Computed values

- SrGa<sub>2</sub>Al<sub>2</sub> (Imm2, No. 44): PBEsol unit cell volume (Z = 2) 212.8 Å³
- In5P3Sb2 (I-4m2): PBEsol unit cell volume 576.6 Å³, number of atoms in the cell 20
- K<sub>3</sub>AlF<sub>6</sub> (I4/mmm, No. 139): PET-MAD-S 1.6 (machine-learned potential) unit cell volume (20 atoms) 330.0 Å³
- Cs<sub>4</sub>BaV<sub>6</sub>O<sub>18</sub> (R3c, No. 161): r2SCAN unit cell volume (hexagonal axes, Z = 6) 3372 Å³
- V<sub>3</sub>MoC<sub>4</sub> (P4/mmm, No. 123): r2SCAN unit cell volume (8 atoms) 74.54 Å³
- CO<sub>2</sub> (P3<sub>1</sub>21, No. 152): PBE unit cell volume 66.62 Å³, number of atoms in the cell 9
- wurtzite GaN: PBEsol+D3 unit cell volume (Z = 2) 46.78 Å³
- Si2STeSe2 (Cm): vdW-DF2 unit cell volume 394.3 Å³, number of formula units Z 2
- WMo<sub>2</sub>VC<sub>4</sub> (Pmm2, No. 25): SevenNet-l3i5 (machine-learned potential) unit cell volume 81.72 Å³, number of formula units Z 1, volume per atom 10.21 Å³
- V<sub>2</sub>O<sub>5</sub> (Cm, No. 8): r2SCAN+rVV10 unit cell volume (56 atoms) 705.0 Å³
- Cu<sub>6</sub>Al<sub>5</sub> (Cm, No. 8): r2SCAN unit cell volume (Z = 2) 292.8 Å³
- Ca<sub>2</sub>SbVO<sub>6</sub> (P2<sub>1</sub>/c, No. 14): PBE unit cell volume 241.5 Å³, number of atoms in the cell 20